Calculations on Hf2VSe6 [P-31m, #162] with PBEsol+DMFT yield an electronic heat capacity coefficient γ of 48.942 mJ/(mol K²).